DFT results

Calculations on Al substituting for Si (next to 3 Mo, 5 Si and 2 W) in W3MoGe2Si6 (C2/m) (1 in 18) with r2SCAN+D3(BJ)-ATM yield a substitution energy E_sub of 0.01 eV.